Formula; Symmetry; Functional; Lattice thermal conductivity in r2SCAN with dispersion forces at 300 K in the best direction [W/(m K)]
α-GeSe; Pnma; r2SCAN+D4; 9.4